Computed values

HfSnO₄ (No. 141) by GGA-PBEsol -> softest optical mode frequency at q = 0 (negative if unstable) 51.45 cm-1
Ni4GeAs (P21/m), (100) surface, slab: large by r2SCAN meta-GGA -> E_ads(H) from r2SCAN 0.09 eV, E_ads(Cl) from r2SCAN -0.87 eV, E_ads(H) − E_ads(Cl) (r2SCAN) 0.95 eV